DFT results

compound  space group  functional  mean electron effective mass [electron masses]
TcLaSrN4  P21/m  r²SCAN  1.40
Sn6Si3Ge  R3m  HISS  0.10
Mg2Cd3SeTe4  R3m  vdW-DF3-opt1  0.09
Co6SrO11  P63/mmc  r2SCAN+U  41.00